First-principles data

We ran DFT (PBE) on hcp Cd and found that its unit-cell volume (2 atoms) is 45.16 Å³.